When AsLaNi (space group #194) is calculated with DFT (PBE), the cell volume (Z = 2) is 124.5 Å³ and the volume per atom is 20.75 Å³.

When Mg3Ge2 (space group P4/mbm) is calculated with DFT (PBEsol), the cell volume (10 atoms) is 198.1 Å³ and the volume per atom is 19.81 Å³.

We ran PET-OMat-S (machine-learned potential) on Ca2LaY (space group P4mm) and found that its cell volume is 153.1 Å³, its number of atoms in the cell is 4 and its volume per atom is 38.27 Å³.

When Mg3SSeTe (space group #8) is calculated with r2SCAN+D4, the cell volume is 323.2 Å³ and the number of atoms in the cell is 12.

When CaZr2Pt3 (space group P4/mmm) is calculated with DFT (PBEsol), the cell volume (Z = 1) is 117.5 Å³ and the volume per atom is 19.59 Å³.

When As3Ca4PPd4 (space group #42) is calculated with DFT (PBEsol), the cell volume is 981.2 Å³ and the number of formula units Z is 4.

We ran r2SCAN+rVV10 on Al2Cu2SeTe3 (space group #5) and found that its cell volume (16 atoms) is 408.5 Å³ and its volume per atom is 25.53 Å³.

When AuAg2Zn (space group I-4m2) is calculated with PET-OMat-S (machine-learned potential), the cell volume (Z = 2) is 136.5 Å³ and the volume per atom is 17.07 Å³.

When As2Pt (space group #205) is calculated with DFT (PBEsol), the cell volume (Z = 4) is 213.8 Å³ and the volume per atom is 17.82 Å³.

We ran DFT (PBEsol) on NbTa4W (space group #12) and found that its cell volume is 206.9 Å³ and its number of atoms in the cell is 12.

We ran HSEsol on CsCl-type BrCs (space group #221) and found that its cell volume (2 atoms) is 76.70 Å³.

We ran PET-MAD-S 1.6 (machine-learned potential) on VSi2 (space group I4/mmm) and found that its cell volume is 74.18 Å³ and its number of formula units Z is 2.